DFT results

MnCuZn2 in P4/mmm | r2SCAN meta-GGA | distance to the convex hull: 24 meV atom⁻¹ | cohesive energy per atom: 2.61 eV/atom | DOS at the Fermi level: 0.33 per eV per atom | band value of the electronic specific heat coefficient: 3.08 mJ/(mol K²) | D_calc: 7.71 g/cm³
hexagonal Hf₂NiAsP in No. 194 | PBEsol+DMFT | linear specific heat coefficient γ: 1.840 mJ/(mol K²)
monoclinic Sr₄Ca₈Mg in No. 12 | r2SCAN meta-GGA | distance to the convex hull: 42 meV atom⁻¹ | cohesive energy per atom: 1.94 eV/atom | DOS at the Fermi level: 1.15 per eV per atom | band value of the electronic specific heat coefficient: 35.1 mJ/(mol K²) | D_calc: 1.96 g/cm³
HfZrN2 in R-3m | r²SCAN, harmonic | ratio of the frequencies just above and just below the lowest phonon gap in r2SCAN (1 for a gapless spectrum): 2.09 | r2SCAN ZPE: 59.9 meV atom⁻¹ | r2SCAN phonon entropy Sph(298 K): 85.2 J/(mol K)